Simulation summary

## Ga4TeSeS2 in Cm, No. 8, +2% biaxial strain in the (100) plane
r²SCAN+D3(BJ) results
computed minimum direct band gap: 0.904 eV

## CuZn2MnS4 in I-42m, No. 121
DFT-r2SCAN results
real dielectric function ε_1(633 nm): 4.0
imaginary permittivity ε″ at 633 nm: 0.61